formula	space group	theory	result
CaCuPb3	Cmmm, No. 65	r2SCAN meta-GGA	cell volume V 563.8 Å³; number of formula units Z 4; volume per atom 28.19 Å³
MoNiPt	Imm2, No. 44	SevenNet-0 (machine-learned potential)	cell volume V (6 atoms) 83.38 Å³
As2Cu2Ge3Te2	Pc, No. 7	r2SCAN+rVV10	cell volume V (Z = 4) 853.9 Å³
Al2Mo2Ti	P4/mbm, No. 127	r2SCAN meta-GGA	cell volume V 154.6 Å³; number of formula units Z 2; volume per atom 15.46 Å³
MoN2V	R-3m, No. 166	DFT (PBEsol)	cell volume V (hexagonal axes) 110.2 Å³; number of atoms in the cell 12; volume per atom 9.182 Å³
orthorhombic InLiS2	-	PBE+D3(BJ)	cell volume V (Z = 4) 358.5 Å³; volume per atom 22.41 Å³
HgK6S4	P63mc, No. 186	r2SCAN+rVV10	cell volume V (Z = 2) 651.0 Å³
Ti2Re	P-3m1	rev-vdW-DF2	cell volume V 46.54 Å³; number of formula units Z 1
Co2MnPd	P4mm, No. 99	AM05	cell volume V (4 atoms) 48.85 Å³
Br5CdClRbY	P1, No. 1	r2SCAN meta-GGA	cell volume V 333.6 Å³; number of formula units Z 1
2H delafossite CuO2Y	-	SCAN+rVV10	cell volume V (Z = 2) 121.6 Å³; volume per atom 15.20 Å³
InScSe2	P-3m1, No. 164	r2SCAN meta-GGA	cell volume V 103.9 Å³; number of formula units Z 1
Al2Sc	P6/mmm, No. 191	AM05	cell volume V (Z = 1) 53.91 Å³
Al2BaSe4	I422, No. 97	r2SCAN meta-GGA	cell volume V 408.2 Å³; number of atoms in the cell 14
Tl6MnGe2F18	P-3m1	PBE+U	cell volume V 538.4 Å³; number of formula units Z 1; volume per atom 19.94 Å³
P2SiZn	Fdd2, No. 43	r2SCAN meta-GGA	cell volume V 605.4 Å³; number of formula units Z 8
In2NiSn	P3m1, No. 156	MACE-MPA-0 (machine-learned potential)	cell volume V (4 atoms) 90.30 Å³
HfS4Sn	P-3m1, No. 164	PBE+D3(BJ)	cell volume V (Z = 1) 132.2 Å³; volume per atom 22.03 Å³
BInN2	P3m1, No. 156	PET-OMat-S (machine-learned potential)	cell volume V 43.06 Å³; number of atoms in the cell 4
CoFeMn2	F-43m, No. 216	MEAM (force field)	cell volume V 187.8 Å³; number of atoms in the cell 16
HfSSi	Pnma, No. 62	r2SCAN meta-GGA	cell volume V (12 atoms) 217.3 Å³; volume per atom 18.11 Å³
BiSe6Y3	P21/m, No. 11	r2SCAN+rVV10	cell volume V (Z = 2) 503.8 Å³; volume per atom 25.19 Å³
CuLa2Te4	P21, No. 4	r2SCAN meta-GGA	cell volume V 431.5 Å³; number of atoms in the cell 14
CaScSn6	P4/mmm, No. 123	DFT (PBEsol)	cell volume V 197.3 Å³; number of formula units Z 1
ClOTl	R-3m, No. 166	optB86b-vdW	cell volume V (hexagonal axes) 346.3 Å³; number of atoms in the cell 18; volume per atom 19.24 Å³
Cu3NaO2	Ibam, No. 72	r2SCAN meta-GGA	cell volume V 304.8 Å³; number of formula units Z 4
AsBa2Cs2Sb	P4mm, No. 99	PET-OMat-S (machine-learned potential)	cell volume V 304.1 Å³; number of formula units Z 1
Ag3Cd	Pm-3m, No. 221	r2SCAN meta-GGA	cell volume V 71.93 Å³; number of atoms in the cell 4
Au4Cu5Hf	C2/m, No. 12	r2SCAN meta-GGA	cell volume V 296.5 Å³; number of atoms in the cell 20
Al2MoNb2	P-1, No. 2	DFT (PBEsol)	cell volume V (Z = 1) 80.71 Å³
h-BN	P63/mmc	GFN1-xTB (tight binding)	cell volume V (4 atoms) 36.76 Å³
Sn	Pm-3m	r2SCAN meta-GGA	cell volume V 28.53 Å³; number of atoms in the cell 1; volume per atom 28.53 Å³